First-principles data

Compound; Space group; Theory; Formation energy per atom [eV atom⁻¹]
Li2PdSiO4; P4/nmm; DFT-r2SCAN; -2.1